HSE06 + spin-orbit coupling gives p-type conduction in β-GaS a S at carrier concentration 1e+18 cm⁻³ and T = 900 K of 622 μV/K, a S at carrier concentration 1e+19 cm⁻³ and T = 900 K of 424 μV/K and a S at carrier concentration 1e+20 cm⁻³ and T = 900 K of 228 μV/K. r²SCAN+rVV10 predicts that Zn2Ba2I in R-3m has a R(450 nm) of 20 %, a R(550 nm) of 44 %, a R(633 nm) of 44 % and a R(650 nm) of 46 %. PET-MAD-S 1.6 (machine-learned potential) predicts that Be2Zn2STe3 in R3m (+2.25% shear strain between [11-20] and [0001]) has a strain energy Es of 1.126 meV per atom and a shear component of the stress tensor of 0.687 GPa. PET-OMAD-S (machine-learned potential) predicts that a neutral Sc antisite on the Ga site (site 1 of 2) in Ga3AuSc4 in P4/mmm (32-atom supercell, elemental reference states) has an E_form of 1.45 eV. DFT-r2SCAN gives RhNaKRbH6 in P3m1 (remark: without LO-TO splitting) a highest Γ-point phonon frequency of 1834 cm-1. r²SCAN+U gives ThU8O18 in P-1 a V/N of 13.8 Å3/atom. HSE06 + spin-orbit coupling predicts that electrons in Sn2TeSe6 in C2/m has a peak relaxation-time-normalized power factor at room temperature of 9.8 ×10¹⁰ W/(m K² s), a peak relaxation-time-normalized power factor at 600 K of 29 ×10¹⁰ W/(m K² s) and a peak relaxation-time-normalized power factor at 900 K of 47 ×10¹⁰ W/(m K² s). DFT-r2SCAN predicts that the (100) surface plane of Al2Ni4Y3 in C2/m (Ni-terminated, with Y beneath and, on the other side, Y-terminated, with Ni beneath) has a mean surface excess energy per unit area of 1.43 J/m^2 and a mean surface stress (fxx + fyy)/2 (tension positive) of 0.7 N/m. HSE06 + spin-orbit coupling predicts that p-type conduction in GaMgAgF6 in P-31c (remark: The holes are so heavy that they may hop rather than move in bands, which the calculation assumes) has a S at carrier concentration 1e+18 cm⁻³ and T = 900 K of 867 μV/K, a S at carrier concentration 1e+19 cm⁻³ and T = 900 K of 668 μV/K, a S at carrier concentration 1e+20 cm⁻³ and T = 900 K of 470 μV/K and a S at carrier concentration 1e+21 cm⁻³ and T = 900 K of 270 μV/K. DFT-r2SCAN gives MgCd3O4 in Pmmm a specific heat at constant volume at 298 K of 0.406 kJ/(kg K). r²SCAN+rVV10 with HSE06 band edges predicts that a film of rhombohedral GST124(0001) on tetragonal thallium indium ditelluride (100) has a valence band offset ΔEv (positive if lower in TlInTe2) of 0.89 eV. r²SCAN+rVV10 gives C15H10N4 in P-1 an electron DOS effective mass of 8.4 m0, a 300 K effective density of conduction-band states NC of 6.1e+20 cm^-3, an energy offset of the second conduction band from the first of 0.16 eV, a hole effective mass mh* of 6.0 m0, a valence band DOS mass of 8.1 m0 and a valence-band effective DOS at room temperature of 5.7e+20 cm^-3. DFT-r2SCAN gives W5Si in P4/mmm a modulus of rigidity (G) of 89.6 GPa and an elastic modulus of 244 GPa. DFT-r2SCAN predicts that Y2GeMoO8 in I-4 has a molybdenum 4d occupation number per atom of 3.3, a Mo 4d-band center vs. VBM (occupied states) of -4.86 eV, an oxygen 2p occupation number per atom of 4.9 and an O 2p-band center vs. VBM (occupied states) of -2.38 eV. r²SCAN and HSE06 gives Cr4AlAgSe8 in F-43m a low-frequency dielectric constant of 11.2. r²SCAN + spin-orbit coupling gives p-type conduction in CuBa2O2Br in R-3m (remark: The holes are so heavy that they may hop rather than move in bands, which the calculation assumes) a S at carrier concentration 1e+18 cm⁻³ and T = 300 K of 829 μV/K, a S at carrier concentration 1e+19 cm⁻³ and T = 300 K of 631 μV/K, a S at carrier concentration 1e+20 cm⁻³ and T = 300 K of 432 μV/K and a S at carrier concentration 1e+21 cm⁻³ and T = 300 K of 232 μV/K. r²SCAN + spin-orbit coupling predicts that electrons in La2Al4O9 in Pbam has a S at carrier concentration 1e+18 cm⁻³ and T = 300 K of -675 μV/K, a S at carrier concentration 1e+19 cm⁻³ and T = 300 K of -478 μV/K, a S at carrier concentration 1e+20 cm⁻³ and T = 300 K of -287 μV/K and a S at carrier concentration 1e+21 cm⁻³ and T = 300 K of -122 μV/K. DFT-r2SCAN predicts that HgCuAgSiS4 in I-4 has a silicon electric field gradient (EFG) asymmetry parameter of 0.00, a principal component of the electric field gradient at the sulfur site of 9.04 ×10²¹ V/m², a sulfur electric field gradient (EFG) asymmetry parameter of 0.73, a magnitude of CQ(S) of 15.2 MHz and a highest S NQR frequency of 8.24 MHz. r²SCAN+rVV10 predicts that C13H17NO in P2_1 has an E_hull of 100 meV per atom, a cohesion energy of 4.78 eV per atom and a calculated density of 1.27 g/cc. DFT-r2SCAN gives Cu4Ni2Hf3 in P-62m an unscreened free-carrier plasma energy ħω_p of 3.85 eV, a minimum unscreened plasma energy over polarizations of 2.81 eV, a lowest-energy plasmon of 14.31 eV, a Q_LSP (−ε′/ε″) at 633 nm of 0.02, a total solar absorptance of an opaque surface of 39 % and a visible light transmittance of a 10 nm film of 27 %. DFT-r2SCAN predicts that cubic MoPbO3 has a magnetic moment of 0.00 μB/atom. DFT-r2SCAN gives hexagonal Ga2S3 a powder SHG coefficient of 8.91 pm/V, a largest nonlinear optical coefficient d with fundamental and second harmonic polarised in the same direction of 19.4 pm/V and a Miller δ of 0.100 pm/V. r²SCAN+rVV10 predicts that CsGeSbTe3 in P2_1/m has an E_form of -0.45 eV per atom. r²SCAN+rVV10 with HSE06 band edges predicts that Mg-site Fe in Bi2Mg2Ba in P-3m1 has a donor level (+/0) above Ev of 0.21 eV, a donor ionization energy (+/0) of 0.91 eV, an acceptor ionization energy (0/-) of 0.87 eV and an acceptor level (0/-) below Ec of 0.26 eV.